compound, space group, theory, result
TaZrTlO6, P4_2nm, r2SCAN shifted to the HSE06 gap, zero-frequency electronic refractive index 2.18; ε_∞ 4.77; n at 589 nm 2.25; birefringence Δn at long wavelengths 0.074; Δn at 589 nm 0.072; reciprocal dispersive power 23
Bi(AsF6)F2, P21/m, r2SCAN shifted to the HSE06 gap + SOC, zero-frequency electronic refractive index 1.60; ε_∞ 2.56; n at 589 nm 1.62; birefringence Δn at long wavelengths 0.035; Δn at 589 nm 0.037; reciprocal dispersive power 45
BiRb4H, Cmcm, r2SCAN+rVV10 shifted to the HSE06 gap, zero-frequency electronic refractive index 2.52; ε_∞ 6.34; n at 589 nm 2.40; birefringence Δn at long wavelengths 0.086; Δn at 589 nm 0.249; photon energy hν at the 1 per micron onset of direct absorption 1.32 eV
TmLaNa2Te4, P2/m, r2SCAN+rVV10 shifted to the HSE06 gap, zero-frequency electronic refractive index 2.60; ε_∞ 6.78; n at 589 nm 2.94; birefringence Δn at long wavelengths 0.166; Δn at 589 nm 0.294; photon energy hν at the 1 per micron onset of direct absorption 2.69 eV
SrZnCo2F8, P2/m, r2SCAN+U shifted to the HSE06 gap, zero-frequency electronic refractive index 1.51; ε_∞ 2.27; n at 589 nm 1.52; birefringence Δn at long wavelengths 0.030; Δn at 589 nm 0.031; reciprocal dispersive power 72
TaTlRb2O4, I-4, r2SCAN shifted to the HSE06 gap, zero-frequency electronic refractive index 1.83; ε_∞ 3.34; n at 589 nm 1.87; birefringence Δn at long wavelengths 0.015; Δn at 589 nm 0.007; reciprocal dispersive power 24
Pb2KRb2F7, C2/m, r2SCAN shifted to the HSE06 gap, zero-frequency electronic refractive index 1.59; ε_∞ 2.52; n at 589 nm 1.61; birefringence Δn at long wavelengths 0.015; Δn at 589 nm 0.015; reciprocal dispersive power 34
TaRb3Br2F6, C2/m, r2SCAN shifted to the HSE06 gap, zero-frequency electronic refractive index 1.48; ε_∞ 2.18; n at 589 nm 1.49; birefringence Δn at long wavelengths 0.020; Δn at 589 nm 0.022; reciprocal dispersive power 46
MgCu2I4, P-42m, r2SCAN+rVV10 shifted to the HSE06 gap, zero-frequency electronic refractive index 2.10; ε_∞ 4.42; n at 589 nm 2.18; birefringence Δn at long wavelengths 0.024; Δn at 589 nm 0.029; reciprocal dispersive power 19
C4H6Mn2O6, P2_1/c, r2SCAN+U+rVV10 shifted to the HSE06 gap, zero-frequency electronic refractive index 1.67; ε_∞ 2.78; n at 589 nm 1.69; birefringence Δn at long wavelengths 0.129; Δn at 589 nm 0.138; reciprocal dispersive power 43
Bi2CaLi4, R-3m, r2SCAN shifted to the HSE06 gap + SOC, zero-frequency electronic refractive index 3.25; ε_∞ 10.6; n at 589 nm 4.46; birefringence Δn at long wavelengths 0.088; Δn at 589 nm 0.450; photon energy hν at the 1 per micron onset of direct absorption 1.08 eV
BiTl3S3, P2_1/m, r2SCAN shifted to the HSE06 gap + SOC, zero-frequency electronic refractive index 3.60; ε_∞ 12.9; n at 589 nm 4.33; birefringence Δn at long wavelengths 0.033; Δn at 589 nm 0.076; photon energy hν at the 1 per micron onset of direct absorption 0.97 eV
pyrochlore Hf2Gd2O7, -, r2SCAN shifted to the HSE06 gap, zero-frequency electronic refractive index 2.02; ε_∞ 4.08; n at 589 nm 2.05; reciprocal dispersive power 44; photon energy hν at the 1 per micron onset of direct absorption 5.58 eV; theoretical energy difference ΔE (absorption onset minus band gap) 0.58 eV
WNCl3, P-1, r2SCAN+rVV10 shifted to the HSE06 gap, zero-frequency electronic refractive index 2.21; ε_∞ 4.86; n at 589 nm 2.39; birefringence Δn at long wavelengths 0.066; Δn at 589 nm 0.086; reciprocal dispersive power 6.8
SmFrO2, R-3m, r2SCAN shifted to the HSE06 gap, zero-frequency electronic refractive index 1.97; ε_∞ 3.90; n at 589 nm 2.01; birefringence Δn at long wavelengths 0.075; Δn at 589 nm 0.077; reciprocal dispersive power 34
TlNbOCl4, C2, r2SCAN+rVV10 shifted to the HSE06 gap, zero-frequency electronic refractive index 2.15; ε_∞ 4.63; n at 589 nm 2.28; birefringence Δn at long wavelengths 0.149; Δn at 589 nm 0.232; reciprocal dispersive power 10